DFT results

| formula | symmetry | system | functional | remark | result |
|---|---|---|---|---|---|
| Al4Ga2O9 | P-3c1 | - | r²SCAN+rVV10 | - | elongation ratio of the Wulff shape 1; flatness of the minimum-surface-energy crystal shape 1.146; fraction of the Wulff shape covered by the predominant {hkl} family 31 %; area-averaged γ of the equilibrium crystal shape (ECS) 2.06 J/m^2; formation energy at a particle size of 5 nm -2.808 eV per atom; sphericity of the equilibrium crystal shape 0.95 |
| MnFeAl2 | I4/mmm | (001) surface, ending in MnFe over 2 Al and, on the other side, ending in 2 Al over MnFe | r2SCAN | - | mean surface energy γ 2.20 J/m^2; mean direction-averaged surface stress (tensile positive) 0.2 N/m |
| YLa2S3 | P-3m1 | - | r2SCAN | - | L* 73; CIELAB a* 16; b* (CIELAB color) 25; C* 30 |
| RhCr4V5 | P4/mmm | - | r2SCAN | - | vanadium 3d density of states at the Fermi energy per eV per vanadium atom 0.84; chromium 3d density of states at the Fermi energy per eV per chromium atom 0.43; rhodium 4d density of states at the Fermi energy per eV per rhodium atom 0.45 |
| Sc2Sb2Se3Te3 | - | sheet | HSE06 | doubtful | conduction band minimum below the vacuum level 4.08 eV |
| Zn7AgSr2 | P-4m2 | - | r2SCAN | - | L* 89; CIELAB a* 0.00; b* (CIELAB color) 3; C* 3 |
| VPbO3Cl | Pnma | electrons | r²SCAN+SOC | - | Seebeck coefficient S at T = 600 K and doping concentration 1e+18 cm⁻³ -739 uV/K; Seebeck coefficient S at T = 600 K and doping concentration 1e+19 cm⁻³ -541 uV/K; Seebeck coefficient S at T = 600 K and doping concentration 1e+20 cm⁻³ -342 uV/K; Seebeck coefficient S at T = 600 K and doping concentration 1e+21 cm⁻³ -142 uV/K |
| RbKCa<sub>2</sub>Sb<sub>2</sub> | P4mm, no. 99 | neutral Rb-on-K antisite defect, pure-element reservoirs, 24-atom supercell | r2SCAN | - | defect formation energy -0.05 eV |
| rhodium(III) oxide(II) | - | - | r²SCAN+SOC | The undoped crystal's own electrons and holes change the coefficient by 10 μV/K or more up to 10¹⁸ per cm³ at 600 K and up to 10¹⁹ at 900 K, and the second set's often at heavier doping and lower temperature too. Those values, of which some even have their sign reversed, hang on the gap, and on giving electrons and holes the same relaxation time. r2SCAN usually makes a gap too narrow. HSE06 gives these bands a gap of 2.53 eV | intrinsic a-axis conductivity per unit relaxation time (σa/τ) at T = 600 K 0.0014 ×10¹⁸ per Ω m s; intrinsic a-axis conductivity per unit relaxation time (σa/τ) at T = 900 K 0.053 ×10¹⁸ per Ω m s; relaxation-time-normalized electrical conductivity of the undoped crystal parallel to the b axis at 600 K 0.00075 ×10¹⁸ per Ω m s; relaxation-time-normalized electrical conductivity of the undoped crystal parallel to the b axis at 900 K 0.036 ×10¹⁸ per Ω m s; ratio of c-axis electrical conductivity to relaxation time at 600 K without doping 0.0010 ×10¹⁸ per Ω m s; ratio of c-axis electrical conductivity to relaxation time at 900 K without doping 0.046 ×10¹⁸ per Ω m s |
| Nb2Mn3Co3O16 | P1 | - | r²SCAN+U | - | magnetic polarization J 0.46 T |
| amorphous Sc40O60 (at.%) | - | Mg incorporated on the Sc site (Mg_Sc), mean over sites, Fermi level at the valence band's top, against hcp Mg and hcp Sc | r2SCAN | the same calculation in HSE06 failed its lab check; a learned potential made the glass | formation energy of the 0 charge state 4.46 eV; formation energy of the -1 charge state 4.70 eV |
| MoTi3B4 | Pm | - | r2SCAN | - | mean interband ε″ (800–2500 nm) 28 |
| ScHf6N | C2/c | - | r2SCAN | - | ω_max(Γ) without LO-TO splitting 514 cm⁻¹; frequency of the lowest-lying optical mode 60 cm⁻¹; frequency of Sc vibrating in phase with its periodic images 204.6 cm⁻¹ |
| SnMnSr3O7 | I4mm | - | r²SCAN+U shifted to the HSE06 gap | - | static refractive index n(0) 2.14; high-frequency dielectric constant 4.59; index of refraction at 589 nm 2.44; long-wavelength refractive-index anisotropy 0.079; 589 nm birefringence 0.377; energy at which direct absorption first reaches 1 per micrometre 2.15 eV |
| CuPdLa2 | Amm2 | - | HSE06 | - | bulk modulus K 54 GPa |
| MnLi4Br6F | F-43m | - | r²SCAN+U+rVV10 | - | g(EF) 0.33 per eV per atom |
| Na2NiTiO4 | P2/m | (111) surface | r2SCAN | - | E_vac − E_VBM 4.20 eV |
| ZrCl4 | P21/c | - | HSE06 | - | computed energy band gap 4.55 eV |
| Mo4Y2O15 | P21/c | Mg incorporated on the Y sublattice (Mg_Y) | HSE06 | further charges may be stable | (1+/1−) defect level above the top of the valence band 1.15 eV; (1+/1−) defect level below the bottom of the conduction band 3.65 eV |
| SnGe4C(1 0 0) | I-4m2 | 5.7 Å film, hydrogen-capped | HSE06 | doubtful: it includes the strain energy of another functional's geometry | surface energy γ relative to the bulk crystal and gas-phase H2 -0.223 J/m^2 |
| Ti2MnBa3O9 | P63mc | - | r²SCAN+U | - | V/N 13.1 A^3/atom |
| LaSrBa2Se4 | P2/m | - | r²SCAN+rVV10 | - | bare intraband plasma frequency ħω_p 2.99 eV; minimum principal-axis bare plasma energy ħω_p,min 2.82 eV; energy of the lowest-lying plasmon 1.25 eV; interband absorption onset energy 0.69 eV; transparency window width above the plasmon energy 0.15 eV; absorptance averaged over the solar spectrum in the opaque limit 74 % |
| Y2At3 | C2/m | - | r²SCAN+rVV10 | - | Bader partial charge averaged over Y sites 1.04 e; Bader partial charge averaged over At sites -0.69 e |
| GdYb3V4O16 | C222 | - | r2SCAN | - | hull distance 0.0 meV atom⁻¹; cohesive energy per atom 6.21 eV per atom; D_calc 6.01 g cm⁻³; heat of formation with spin-orbit effects included -3.132 eV per atom |